Compound, Space group, Method, Average volume per atom [Å3/atom]
Cd₃ClHS₃, P2₁/m, r2SCAN+rVV10, 23.4